Formula; Space group; Theory; Formation enthalpy [eV/atom]
Al2MoVN4; P3m1; PBEsol; -0.9